Crystal, Symmetry, Method, Thermal expansion along c at 300 K by a learned potential [10⁻⁶/K]
tetragonal In2GeTe, "I-42d, tetragonal", "a learned potential, quasi-harmonic to first order, on a structure that the potential relaxed and DFT didn't", 5.5